When RbK2AgF4 (Cmcm) is calculated with r2SCAN, the field gradient Vzz (Rb) is -2.38 ×10²¹ V/m², the field gradient's asymmetry (Rb) is 0.61, the quadrupole coupling size (Rb) is 7.69 MHz, the highest NQR line (Rb) is 4.08 MHz, the field gradient Vzz (K) is 1.67 ×10²¹ V/m² and the field gradient's asymmetry (K) is 0.11. We ran r2SCAN on Zr10In3Sb3 (P-62m) and found that its field gradient Vzz (In) is 10.3 ×10²¹ V/m², its field gradient's asymmetry (In) is 0.72, its quadrupole coupling size (In) is 193 MHz, its highest NQR line (In) is 30.7 MHz, its field gradient Vzz (Sb) is -9.65 ×10²¹ V/m² and its field gradient's asymmetry (Sb) is 0.93. When trigonal ZrMg (#164) is calculated with r2SCAN, the field gradient Vzz (Mg) is -1.18 ×10²¹ V/m², the field gradient's asymmetry (Mg) is 0.00, the quadrupole coupling size (Mg) is 5.70 MHz, the highest NQR line (Mg) is 1.71 MHz, the field gradient Vzz (Zr) is 4.64 ×10²¹ V/m² and the field gradient's asymmetry (Zr) is 0.00. When tetragonal ReTl2Br2Cl4 (#139) is calculated with r2SCAN+rVV10, the field gradient Vzz (Br) is 27.2 ×10²¹ V/m², the field gradient's asymmetry (Br) is 0.00, the quadrupole coupling size (Br) is 203 MHz, the highest NQR line (Br) is 101 MHz, the field gradient Vzz (Cl) is 12.9 ×10²¹ V/m² and the field gradient's asymmetry (Cl) is 0.03. When Cs2KInSb2 (Ibam) is calculated with r2SCAN+rVV10, the field gradient Vzz (Cs) is -6.95 ×10²¹ V/m², the field gradient's asymmetry (Cs) is 0.37, the quadrupole coupling size (Cs) is 0.576 MHz, the highest NQR line (Cs) is 0.122 MHz, the field gradient Vzz (K) is 2.25 ×10²¹ V/m² and the field gradient's asymmetry (K) is 0.80. We ran r2SCAN on orthorhombic ThCe2O6 (#71) and found that its field gradient Vzz (Ce) is -1.00 ×10²¹ V/m², its field gradient's asymmetry (Ce) is 0.08, its field gradient Vzz (Th) is 3.28 ×10²¹ V/m², its field gradient's asymmetry (Th) is 0.63, its quadrupole coupling size (Th) is 247 MHz and its highest NQR line (Th) is 69.5 MHz. We ran r2SCAN+U on triclinic CoAgK2F6 (#2) and found that its field gradient Vzz (Co) is 20.8 ×10²¹ V/m², its field gradient's asymmetry (Co) is 0.13, its quadrupole coupling size (Co) is 211 MHz and its highest NQR line (Co) is 45.2 MHz. We ran r2SCAN on tetragonal LaCaSr2 (#99) and found that its field gradient Vzz (Ca) is -0.33 ×10²¹ V/m², its field gradient's asymmetry (Ca) is 0.00, its quadrupole coupling size (Ca) is 0.323 MHz, its highest NQR line (Ca) is 0.069 MHz, its field gradient Vzz (La) is -1.20 ×10²¹ V/m² and its field gradient's asymmetry (La) is 0.00. We ran r2SCAN on CaY3S4 (Pmmm) and found that its field gradient Vzz (Ca) is -0.67 ×10²¹ V/m², its field gradient's asymmetry (Ca) is 0.16, its quadrupole coupling size (Ca) is 0.664 MHz and its highest NQR line (Ca) is 0.142 MHz. When monoclinic GdKP4O12 (#14) is calculated with r2SCAN, the field gradient Vzz (K) is -1.51 ×10²¹ V/m², the field gradient's asymmetry (K) is 0.68, the quadrupole coupling size (K) is 2.20 MHz, the highest NQR line (K) is 1.18 MHz, the field gradient Vzz (Gd) is -9.95 ×10²¹ V/m² and the field gradient's asymmetry (Gd) is 0.97. When tetragonal Pt8Ru (#139) is calculated with r2SCAN, the field gradient Vzz (Ru) is -1.36 ×10²¹ V/m², the field gradient's asymmetry (Ru) is 0.00, the quadrupole coupling size (Ru) is 15.1 MHz and the highest NQR line (Ru) is 4.54 MHz. We ran r2SCAN+rVV10 on triclinic C10H10Br2HgN6O2 (#2) and found that its field gradient Vzz (O) is -13.9 ×10²¹ V/m², its field gradient's asymmetry (O) is 0.44, its quadrupole coupling size (O) is 8.57 MHz, its highest NQR line (O) is 2.48 MHz, its field gradient Vzz (Br) is 31.5 ×10²¹ V/m² and its field gradient's asymmetry (Br) is 0.48.